Simulation summary

[r2SCAN] Y6Rh2Al (#71) (remark: metallic, and in good metals electrons carry most of the heat): bulk over shear modulus = 2.17, longitudinal sound speed = 4.39 km/s, transverse sound speed = 2.34 km/s, mean sound speed = 2.62 km/s, Debye temperature = 264 K, minimum lattice thermal conductivity = 0.58 W/(m K)
[r2SCAN] Ba2HgSn (Fm-3m): bulk over shear modulus = 1.48, longitudinal sound speed = 2.85 km/s, transverse sound speed = 1.70 km/s, mean sound speed = 1.88 km/s, Debye temperature = 167 K, minimum lattice thermal conductivity = 0.31 W/(m K)
[r2SCAN] MgTiPtZn (#216): bulk over shear modulus = 2.49, longitudinal sound speed = 4.87 km/s, transverse sound speed = 2.49 km/s, mean sound speed = 2.79 km/s, Debye temperature = 336 K, minimum lattice thermal conductivity = 0.89 W/(m K)
[r2SCAN] Sr2MgNi3Sn4 (P-4m2) (remark: metallic, and in good metals electrons carry most of the heat): bulk over shear modulus = 2.15, longitudinal sound speed = 4.21 km/s, transverse sound speed = 2.26 km/s, mean sound speed = 2.52 km/s, Debye temperature = 267 K, minimum lattice thermal conductivity = 0.62 W/(m K)
[r2SCAN] Y4Pt5Zn (#12) (remark: metallic, and in good metals electrons carry most of the heat): bulk over shear modulus = 3.24, longitudinal sound speed = 3.88 km/s, transverse sound speed = 1.82 km/s, mean sound speed = 2.04 km/s, Debye temperature = 223 K, minimum lattice thermal conductivity = 0.56 W/(m K)
[r2SCAN] MgNiAl4 (#51) (remark: metallic, and in good metals electrons carry most of the heat): bulk over shear modulus = 1.57, longitudinal sound speed = 7.24 km/s, transverse sound speed = 4.25 km/s, mean sound speed = 4.71 km/s, Debye temperature = 555 K, minimum lattice thermal conductivity = 1.4 W/(m K)
[r2SCAN] Y3ScPd12 (#123) (remark: metallic, and in good metals electrons carry most of the heat): bulk over shear modulus = 2.43, longitudinal sound speed = 4.74 km/s, transverse sound speed = 2.44 km/s, mean sound speed = 2.73 km/s, Debye temperature = 318 K, minimum lattice thermal conductivity = 0.82 W/(m K)
[r2SCAN] Ir6Sn5B2 (#189) (remark: metallic, and in good metals electrons carry most of the heat): bulk over shear modulus = 2.72, longitudinal sound speed = 4.59 km/s, transverse sound speed = 2.28 km/s, mean sound speed = 2.56 km/s, Debye temperature = 299 K, minimum lattice thermal conductivity = 0.78 W/(m K)
[r2SCAN+rVV10] SnC2O4 (tin oxalate) (#15): bulk over shear modulus = 2.14, longitudinal sound speed = 3.02 km/s, transverse sound speed = 1.62 km/s, mean sound speed = 1.81 km/s, Debye temperature = 227 K, minimum lattice thermal conductivity = 0.62 W/(m K)
[r2SCAN] BeS (beryllium monosulfide) (#186): bulk over shear modulus = 1.39, longitudinal sound speed = 8.98 km/s, transverse sound speed = 5.44 km/s, mean sound speed = 6.01 km/s, Debye temperature = 735 K, minimum lattice thermal conductivity = 1.9 W/(m K)
[r2SCAN+U] Ag2Co2F7 (#141) (remark: metallic, and in good metals electrons carry most of the heat): bulk over shear modulus = 3.05, longitudinal sound speed = 4.97 km/s, transverse sound speed = 2.37 km/s, mean sound speed = 2.67 km/s, Debye temperature = 339 K, minimum lattice thermal conductivity = 0.98 W/(m K)
[r2SCAN] RhTiRuSe4 (#8) (remark: metallic, and in good metals electrons carry most of the heat): bulk over shear modulus = 2.24, longitudinal sound speed = 4.72 km/s, transverse sound speed = 2.50 km/s, mean sound speed = 2.79 km/s, Debye temperature = 315 K, minimum lattice thermal conductivity = 0.77 W/(m K)
[r2SCAN] ErAsTe (#62): bulk over shear modulus = 1.50, longitudinal sound speed = 4.05 km/s, transverse sound speed = 2.41 km/s, mean sound speed = 2.67 km/s, Debye temperature = 273 K, minimum lattice thermal conductivity = 0.58 W/(m K)
[r2SCAN] YCoB4 (#139) (remark: metallic, and in good metals electrons carry most of the heat): bulk over shear modulus = 1.27, longitudinal sound speed = 8.83 km/s, transverse sound speed = 5.47 km/s, mean sound speed = 6.04 km/s, Debye temperature = 836 K, minimum lattice thermal conductivity = 2.4 W/(m K)
[r2SCAN] Ba2Ag3ZnSn4 (#115) (remark: metallic, and in good metals electrons carry most of the heat): bulk over shear modulus = 2.66, longitudinal sound speed = 3.37 km/s, transverse sound speed = 1.69 km/s, mean sound speed = 1.89 km/s, Debye temperature = 189 K, minimum lattice thermal conductivity = 0.42 W/(m K)
[r2SCAN] Rh2AuGa (#123) (remark: metallic, and in good metals electrons carry most of the heat): bulk over shear modulus = 2.86, longitudinal sound speed = 4.66 km/s, transverse sound speed = 2.27 km/s, mean sound speed = 2.56 km/s, Debye temperature = 311 K, minimum lattice thermal conductivity = 0.86 W/(m K)
[r2SCAN] K6Be4O(CO3)6 (#148): bulk over shear modulus = 2.76, longitudinal sound speed = 4.62 km/s, transverse sound speed = 2.29 km/s, mean sound speed = 2.57 km/s, Debye temperature = 316 K, minimum lattice thermal conductivity = 0.88 W/(m K)
[r2SCAN] Cu9Ga2Ge (#123) (remark: metallic, and in good metals electrons carry most of the heat): bulk over shear modulus = 2.78, longitudinal sound speed = 4.94 km/s, transverse sound speed = 2.44 km/s, mean sound speed = 2.74 km/s, Debye temperature = 354 K, minimum lattice thermal conductivity = 1.0 W/(m K)
[r2SCAN] BaAg4Ge2 (#65) (remark: metallic, and in good metals electrons carry most of the heat): bulk over shear modulus = 2.37, longitudinal sound speed = 3.66 km/s, transverse sound speed = 1.90 km/s, mean sound speed = 2.13 km/s, Debye temperature = 228 K, minimum lattice thermal conductivity = 0.54 W/(m K)
[r2SCAN] MgCo2Sn4 (#166) (remark: metallic, and in good metals electrons carry most of the heat): bulk over shear modulus = 1.88, longitudinal sound speed = 4.43 km/s, transverse sound speed = 2.47 km/s, mean sound speed = 2.75 km/s, Debye temperature = 301 K, minimum lattice thermal conductivity = 0.70 W/(m K)
[r2SCAN+rVV10] CrSb3S8 (#166) (remark: metallic, and in good metals electrons carry most of the heat): bulk over shear modulus = 1.55, longitudinal sound speed = 4.13 km/s, transverse sound speed = 2.43 km/s, mean sound speed = 2.69 km/s, Debye temperature = 285 K, minimum lattice thermal conductivity = 0.63 W/(m K)
[r2SCAN] NdCuSe2 (P21/c): bulk over shear modulus = 1.96, longitudinal sound speed = 4.11 km/s, transverse sound speed = 2.26 km/s, mean sound speed = 2.52 km/s, Debye temperature = 266 K, minimum lattice thermal conductivity = 0.60 W/(m K)
[r2SCAN] Co3AuSi6 (#166) (remark: metallic, and in good metals electrons carry most of the heat): bulk over shear modulus = 3.52, longitudinal sound speed = 5.86 km/s, transverse sound speed = 2.66 km/s, mean sound speed = 3.00 km/s, Debye temperature = 376 K, minimum lattice thermal conductivity = 1.1 W/(m K)
[r2SCAN] Sc4CuC2 (#63) (remark: metallic, and in good metals electrons carry most of the heat): bulk over shear modulus = 2.05, longitudinal sound speed = 6.72 km/s, transverse sound speed = 3.65 km/s, mean sound speed = 4.07 km/s, Debye temperature = 481 K, minimum lattice thermal conductivity = 1.2 W/(m K)